* ordered TiGe₀.₅Si₁.₅ in C2, (131̄) slab: DFT-r2SCAN surface energy 1.67 J/m^2
* chalcopyrite lithium aluminum telluride, lithium vacancy (V_Li), in the growth that favours it most: r2SCAN+rVV10 with HSE06 band edges (remark: further charges may be stable) energy of formation for net charge +2 with the electron chemical potential at the VBM 1.57 eV, energy of formation for net charge +1 with the electron chemical potential at the VBM 1.17 eV, energy of formation for net charge 0 with the electron chemical potential at the VBM 0.83 eV, energy of formation for net charge -1 with the electron chemical potential at the VBM 1.48 eV
* C₁₄H₁₉N₂O₂ in Cc: r2SCAN+rVV10 ΔE_hull 173 meV per atom, atomization energy per atom 4.69 eV per atom, ρ_calc 1.27 g cm⁻³
* Th3N4 in R-3m, holes: HSE06 + spin-orbit coupling thermopower at 900 K for a doping level of 1e+18 cm⁻³ 721 uV/K, thermopower at 900 K for a doping level of 1e+19 cm⁻³ 523 uV/K, thermopower at 900 K for a doping level of 1e+20 cm⁻³ 324 uV/K, thermopower at 900 K for a doping level of 1e+21 cm⁻³ 130 uV/K